Simulation summary

DFT-r2SCAN gives Zr35Ac [No. 187] a unit cell volume (Z = 1) of 859.7 Å³.

DFT-r2SCAN predicts that Mo5As2P4 [P-6m2] has a unit-cell volume of 170.4 Å³, a number of formula units Z of 1 and a volume per atom of 15.49 Å³.

DFT-r2SCAN gives GeSi2N4 [No. 9] a unit cell volume of 620.5 Å³, a number of formula units Z of 8 and a volume per atom of 11.08 Å³.

DFT-r2SCAN gives AlRhV6 [No. 200] a unit cell volume of 107.5 Å³ and a number of atoms in the cell of 8.

r2SCAN+rVV10 predicts that Th3BaAs4 [No. 166] has a volume of the unit cell (hexagonal axes, Z = 3) of 698.4 Å³.

r2SCAN+rVV10 gives C6H22Cl7N4Rh [C2/c] a unit cell volume of 1683 Å³ and a number of formula units Z of 4.

DFT-r2SCAN gives InNbO3 [R3m] a unit cell volume (hexagonal axes, Z = 3) of 205.8 Å³.

SCAN predicts that Ti3O7H2 [No. 12] has a unit cell volume (48 atoms) of 553.9 Å³.

DFT (LDA) gives Y3AsSb2 [No. 69] a unit cell volume (Z = 4) of 628.5 Å³.

DFT-PBEsol predicts that Pt has a unit-cell volume (4 atoms) of 60.07 Å³.

SevenNet-l3i5 (machine-learned potential) gives ZrCuSiAs-type ZnLaAsO a conventional cell volume of 155.2 Å³ and a number of formula units Z of 2.

SevenNet-0 (machine-learned potential) gives NbBiBa2O6 [No. 25] a unit cell volume (Z = 1) of 183.2 Å³.

PET-OMat-S (machine-learned potential) gives Zr4CAs4 [No. 139] a unit cell volume (Z = 2) of 477.5 Å³.

DFT-PBEsol gives CoCrBi2O6 [No. 99] a volume of the conventional unit cell (10 atoms) of 113.3 Å³.

AM05 predicts that rock salt GeSe [No. 225] has a unit cell volume (8 atoms) of 172.6 Å³.

DFT-HSE06 predicts that ZnAg2Sr [No. 160] has a volume of the conventional unit cell (hexagonal axes, 12 atoms) of 303.2 Å³.

MACE-MPA-0 (machine-learned potential) gives Zn2CoMo [No. 123] a unit cell volume of 54.64 Å³ and a number of atoms in the cell of 4.

DFT-r2SCAN predicts that TlK2RbI4 [No. 10] has a volume of the conventional unit cell of 367.3 Å³, a number of formula units Z of 1 and a volume per atom of 45.92 Å³.

r2SCAN+rVV10 predicts that Pt2Ir [No. 129] has a cell volume V (6 atoms) of 88.62 Å³.

DFT-r2SCAN predicts that Pb2Zr9C8 [No. 166] has a unit cell volume (hexagonal axes) of 859.6 Å³, a number of formula units Z of 3 and a volume per atom of 15.08 Å³.

DFT-r2SCAN gives AlGaInAs3 [No. 25] a conventional cell volume of 294.9 Å³, a number of formula units Z of 2 and a volume per atom of 24.58 Å³.

DFT-PBEsol gives SrC2 [No. 12] a cell volume V of 225.5 Å³, a number of atoms in the cell of 12 and a volume per atom of 18.79 Å³.

DFT-PBEsol predicts that LiPb2ReO6 [Fm-3m] has a volume of the conventional unit cell (40 atoms) of 489.4 Å³.

DFT-r2SCAN predicts that V7Cr [I4/mmm] has a conventional cell volume (Z = 2) of 207.6 Å³.